DFT results

Calculations on tetragonal K2Ag4Se3 (P-4m2) with GGA-PBE yield a magnetic moment of 0.00 μB/formula unit.
With r²SCAN+rVV10, we obtain for LiHgI3 (I-4) a magnetic moment of 0.00 μB/formula unit.